First-principles data

r2SCAN+U gives CaPbFeAlO5 in No. 19 a unit cell volume of 461.2 Å³ and a number of formula units Z of 4.
r2SCAN+rVV10 gives Lu3(PO4)F6 in No. 21 a unit cell volume of 355.9 Å³, a number of atoms in the cell of 28 and a volume per atom of 12.71 Å³.
r2SCAN+SOC gives LaAgPt2In2 in No. 66 a unit cell volume of 511.9 Å³ and a number of atoms in the cell of 24.
PBEsol gives CoPt3 in No. 123 a unit cell volume (4 atoms) of 55.94 Å³.
r²SCAN gives Zr2TiZn5 in No. 139 a unit cell volume (16 atoms) of 260.8 Å³.
r2SCAN+rVV10 predicts that KTlTcCl6 in No. 163 has a unit cell volume (18 atoms) of 536.0 Å³.
PBE gives tantalum arsenide (TaAs) in No. 109 a unit cell volume of 141.1 Å³ and a number of atoms in the cell of 8.
r2SCAN+rVV10 gives ZnMoN2 in No. 186 a unit cell volume (Z = 2) of 83.36 Å³.
PBE predicts that GaAl3P2N6 in P3m1 has a unit cell volume of 135.5 Å³ and a number of formula units Z of 1.
PET-OMAD-S (machine-learned potential) predicts that MgHg2S3 in No. 71 has a unit cell volume of 233.5 Å³ and a number of atoms in the cell of 12.
r2SCAN+U+rVV10 gives NaCuO2 in C2/m a unit cell volume (8 atoms) of 88.56 Å³.
MACE-MPA-0 (machine-learned potential) predicts that Mn2Fe2Co3 in No. 8 has a unit cell volume (14 atoms) of 159.8 Å³ and a volume per atom of 11.42 Å³.